First-principles data

LaNi$_2$Si$_2$ in #15 was studied in r²SCAN, where its unit cell volume (20 atoms) equals 332.2 Å³ and its volume per atom equals 16.61 Å³.